When the Se 3d level in YAsSe [No. 62] (reference: 2H-NbSe2, in space group 194) is calculated with r2SCAN, the binding energy from the Fermi level is 53.46 eV, the binding energy shift is 0.36 eV, the initial state part of the shift is -0.40 eV and the screening part of the shift is 0.76 eV. When the Pt 4f level in platinum telluride (Pt$_{2}$Te$_{3}$) [No. 166] (reference: platinum, in space group 225) is calculated with r2SCAN, the binding energy from the Fermi level is 72.15 eV, the binding energy shift is 1.08 eV, the initial state part of the shift is 0.42 eV and the screening part of the shift is 0.66 eV.